{"formula": "Mn3FePb2F12", "sg": "C2", "xc": "r2SCAN+rVV10", "unit cell volume (36 atoms) [Å³]": 542.0}
{"formula": "Pb4SSeTe2", "sg": "Pmm2", "xc": "DFT (PBE)", "conventional cell volume [Å³]": 256.4, "number of atoms in the cell": 8}